Computed values

Formula, Space group, Functional, Spontaneous polarisation [μC/cm²], Switching barrier upper bound [meV/atom], Polar well depth upper bound [meV/atom], Ideal switching field upper bound [MV/cm], Non-polar reference's energy above the crystal [meV/atom]
Nb1 O4 Sn1, "Cm, monoclinic", r2SCAN meta-GGA, 73.3, 209, 108, 200, 177
Ba8 In8 O19, "Cm, monoclinic", r2SCAN meta-GGA, 3.2, 10.9, 10.9, 53.8, 10.9